Simulation summary

Formula; Symmetry; System; Method; ΔH_f [eV per atom]; experiment
Cu2CdGeSeS3; P1; P1 order with 50% unlike pairs; r2SCAN; -0.48; -
orthorhombic Nb2Ti3Ge4; Pnma, #62; -; r2SCAN; -0.67; -
monoclinic In2CuSe4; C2/m, #12; -; r2SCAN+rVV10; -0.47; -
monoclinic ZnH2P2O7; C2/c, #15; -; r2SCAN; -1.95; -
tetragonal VLaKO4; P4/nmm, #129; -; r2SCAN; -2.97; -
orthorhombic MoTaSi; Pnma, #62; -; PET-OMat-S (machine-learned potential); -0.48; -
trigonal K2GeF6; -; -; SevenNet-0 (machine-learned potential); -2.73; formation enthalpy = -2603 kJ/mol (298 K)
hexagonal Ca3BO3P; P63/mmc, #194; -; r2SCAN+rVV10; -2.64; -